Zr4Ni3Cu (Pmm2) / DFT-r2SCAN / formation enthalpy: -0.37 eV/atom
Eu2Au3Al4Si2 (Cmmm) / DFT-r2SCAN / formation enthalpy: -0.67 eV/atom
Ca2AgSn (Fm-3m) / DFT-HSE06 / formation enthalpy: -0.53 eV/atom
ordered Cs0.5Rb0.125K0.375Br (R-3m) / r2SCAN+rVV10 / formation enthalpy: -1.99 eV/atom
LiZnPO4·H2O (Pna21) / DFT-r2SCAN / formation enthalpy: -1.94 eV/atom
LaOs2Si2 (I4/mmm) / DFT-r2SCAN / formation enthalpy: -0.76 eV/atom
MnOF (R-3m) / r2SCAN+U / formation enthalpy: -2.16 eV/atom
MgTiCu4 (F-43m) / SevenNet-l3i5 (machine-learned potential) / formation enthalpy: -0.09 eV/atom
Ba5O4 (I4/m) / r2SCAN+D3(BJ) / formation enthalpy: -2.45 eV/atom
MgZrCo2 (Fm-3m) / DFT-r2SCAN / formation enthalpy: -0.10 eV/atom
SrY3HfN5 (C2/m) / DFT-r2SCAN / formation enthalpy: -1.79 eV/atom
CdCu4S4Se (R3m) / DFT-r2SCAN / formation enthalpy: -0.31 eV/atom